Simulation summary

Within PBEsol+DMFT at 600 K with no U on the anions, calcite-type vanadium(III) borate (space group R3̄c, rhombohedral) (double counting: following, bands: pbesol, kelvin: 600) is found to have a smaller of the magnetic-ion shares of the valence and conduction band edge states in DMFT, taken as 0 when no gap exists or a wide band sets it of 86 %.

Within PBEsol+DMFT at 600 K with no U on the anions, Mn₂O₅P (space group C2/c, monoclinic) (double counting: following, bands: pbesol, kelvin: 600) is found to have a smaller of the magnetic-ion shares of the valence and conduction band edge states in DMFT, taken as 0 when no gap exists or a wide band sets it of 34 %.